We ran PBEsol on BaCaAg4Si4 (space group Cmmm, orthorhombic) and found that its unit cell volume is 395.0 Å³ and its number of atoms in the cell is 20.
When NdPtSi (space group I41md) is calculated with r2SCAN, the unit cell volume is 256.0 Å³ and the number of atoms in the cell is 12.
We ran PBEsol on Mo2ZnC (space group R3m) and found that its unit cell volume (hexagonal axes) is 154.7 Å³ and its number of formula units Z is 3.
When Nd2Ni12As7 (space group P-6, hexagonal) is calculated with PBE, the unit cell volume (21 atoms) is 297.4 Å³ and the volume per atom is 14.16 Å³.
When CaMnCl5 (space group C2/c, monoclinic) is calculated with MACE-MPA-0 (machine-learned potential), the unit cell volume (28 atoms) is 759.1 Å³.
We ran PBEsol on Mg2AlSi (space group Amm2, orthorhombic) and found that its unit cell volume is 158.0 Å³ and its number of formula units Z is 2.
When U3Si (space group I4/mcm) is calculated with optB86b-vdW, the unit cell volume (16 atoms) is 304.3 Å³ and the volume per atom is 19.02 Å³.
We ran PBEsol on Co7Fe (space group Imm2, orthorhombic) and found that its unit cell volume is 167.6 Å³ and its number of formula units Z is 2.
When AlHf3N4 (space group Pm-3m, cubic) is calculated with r2SCAN, the unit cell volume is 89.20 Å³ and the number of formula units Z is 1.
We ran PET-OMAD-S (machine-learned potential) on Zr4N3 (space group Cmmm, orthorhombic) and found that its unit cell volume is 189.5 Å³, its number of formula units Z is 2 and its volume per atom is 13.53 Å³.
When RbAgGaF6 (space group C2, monoclinic) is calculated with LDA, the unit cell volume (Z = 2) is 295.1 Å³.
We ran SevenNet-l3i5 (machine-learned potential) on Ba2SnTiO6 (space group P4/mmm, tetragonal) and found that its unit cell volume is 139.0 Å³ and its number of formula units Z is 1.
When CoCu3 (space group Cmmm, orthorhombic) is calculated with EAM (force field), the unit cell volume is 93.16 Å³, the number of atoms in the cell is 8 and the volume per atom is 11.64 Å³.
We ran GFN1-xTB (tight binding) on B5P2As2Sb (space group R3m, rhombohedral) and found that its unit cell volume (hexagonal axes) is 398.5 Å³ and its number of atoms in the cell is 30.
We ran r2SCAN+rVV10 on Hg2BrF2 (space group P-1, triclinic) and found that its unit cell volume is 202.3 Å³ and its number of formula units Z is 2.
When Gd2Pd6In (space group P-3m1, trigonal) is calculated with HSE06, the unit cell volume (9 atoms) is 172.3 Å³ and the volume per atom is 19.15 Å³.
We ran MACE-MPA-0 (machine-learned potential) on NbWO5 (space group I4mm, tetragonal) and found that its unit cell volume is 268.7 Å³ and its number of formula units Z is 2.
When Li2Al2SiGe3O12 (space group P1, triclinic) is calculated with PET-OMat-S (machine-learned potential), the unit cell volume is 215.7 Å³ and the number of formula units Z is 1.
We ran r2SCAN+rVV10 on Y4GaTe3 (space group P2/c, monoclinic) and found that its unit cell volume (Z = 2) is 455.8 Å³ and its volume per atom is 28.49 Å³.
When HfW3N4 (space group C2/m, monoclinic) is calculated with PET-MAD-S 1.6 (machine-learned potential), the unit cell volume is 167.7 Å³ and the number of atoms in the cell is 16.
When 9R-BaGeO3 (space group R-3m) is calculated with BLYP, the unit cell volume (hexagonal axes) is 645.8 Å³ and the number of formula units Z is 9.
When Nb6AlSn (space group Pm-3, cubic) is calculated with LDA, the unit cell volume (Z = 1) is 138.1 Å³ and the volume per atom is 17.26 Å³.
When francium astatide (space group Pm-3m, cubic) is calculated with HSE06, the unit cell volume (Z = 1) is 111.0 Å³.
When KAg2SbS4 (space group I-42m, tetragonal) is calculated with SCAN, the unit cell volume is 402.7 Å³, the number of atoms in the cell is 16 and the volume per atom is 25.17 Å³.